Calculated properties

With r2SCAN+U, we obtain for MnO2 (P42/m) (at 300 K) a phonon frequency at 50% of cumulative κ_lat (grain size 100 nm) of 165 cm^-1 and a phonon frequency at 90% of cumulative κ_lat (grain size 100 nm) of 332 cm^-1.

Calculations on triclinic AgPdCl2F4 (No. 2) with DFT-r2SCAN yield an elastic stiffness C45 of -1.8 GPa, an elastic stiffness C46 of -8.6 GPa and an elastic stiffness C56 of 3.5 GPa.

Calculations on tetragonal RhPdZnAl (No. 99) (at 6 GPa) with DFT-r2SCAN yield a cell length a of 2.991 Å, a c-axis lattice parameter of 5.895 Å, a calculated density of 9.498 g/cm3, an average nearest-neighbor distance of 2.558 Å, a shortest Zn–neighbor distance in the first coordination shell of 2.584 Å and a maximum distance from Zn to its first-shell neighbors of 3.033 Å.

With r2SCAN+U, we obtain for monoclinic CuV3(PO4)4 (No. 6) an elastic stiffness C11 of 120 GPa, an elastic stiffness C12 of 2.8 GPa, an elastic stiffness C13 of 49.0 GPa, an elastic stiffness C22 of 157 GPa, an elastic stiffness C23 of -8.1 GPa and an elastic stiffness C33 of 154 GPa.

Calculations on rhombohedral HgMg3Te3Se (No. 160) with DFT-PBEsol yield a hole effective mass (harmonic mean over directions) of 0.282 mₑ, a G_H of 12.61 GPa, a Hill-averaged Young's modulus of 34.04 GPa, a largest normal-mode wavenumber at the simulation cell's Brillouin-zone center of 283.5 cm^-1, a mixing energy relative to HgMg3Se4 and HgMg3Te4 in the P-43m structure of 8.468 meV/atom and a ν_H of 0.350.

Calculations on the Hf2Ga/Ge(110) contact with r2SCAN with HSE06 band edges (remark: this method failed its lab check) yield a Schottky barrier height for electrons of 0.67 eV and a Schottky barrier height for holes of -0.02 eV.

Calculations on triclinic HgNiPaSe3 (No. 2) with r2SCAN+rVV10 shifted to the HSE06 gap yield a static index of refraction (electronic only) of 3.21, an ε_∞ of 10.3, a RI at 589 nm of 3.02, a long-wavelength birefringence of 0.678, a Δn at 589 nm of 0.576 and a photon energy at which the direct absorption coefficient reaches 1 μm⁻¹ of 1.22 eV.

Calculations on monoclinic CaLa3Fe4O12 (No. 6) with r2SCAN+U yield an electronic density of states at the Fermi level N(E_F) of 0.13 per eV per atom.

Calculations on MgCo2Al (P4/mmm) with DFT-r2SCAN yield an E_f of -0.10 eV atom⁻¹.

Calculations on orthorhombic YMoO3 (No. 62) with DFT-HSE06 yield a max. atomic moment of 1.57 μ_B, a magnetic polarization J of 0.00 T and an energy by which FM order is favored over the best competing order of -123 meV per magnetic atom.

Calculations on triclinic C13H9IN2O2 (No. 2) with r2SCAN+rVV10 shifted to the HSE06 gap yield a static index of refraction (electronic only) of 1.93, an ε_∞ of 3.71, a RI at 589 nm of 2.03, a long-wavelength birefringence of 0.457, a Δn at 589 nm of 0.553 and a ν_d of 9.7.

Calculations on the F_O defect in orthorhombic KNa2BO3 (No. 59) (Wyckoff site 2b, x = 0.25, y = 0.75, z = 0.96, growth conditions minimizing the defect formation energy) with r2SCAN with HSE06 band edges yield an E_f(q = +1, E_F = E_VBM) of -1.57 eV, an E_f(q = 0, E_F = E_VBM) of 2.38 eV and an E_f(q = -1, E_F = E_VBM) of 6.84 eV.